Simulation summary

Compound & Space group & Functional & Result \\
\hline
Ge2BiSbSe5 & Cm & DFT-HSE06 & volume of the unit cell 493.1 Å³; number of atoms in the cell 18; volume per atom 27.40 Å³ \\
ordered Cs0.5Li0.5Cl & P4/nmm, #129 & r2SCAN0 & unit cell volume (8 atoms) 226.3 Å³ \\